According to DFT-PBE, CuAu-ordered GaAlN2 has a conventional cell volume (4 atoms) of 44.78 Å³.
According to DFT-PBE, LaIr3B2 [P6/mmm] has a unit cell volume (Z = 1) of 84.36 Å³ and a volume per atom of 14.06 Å³.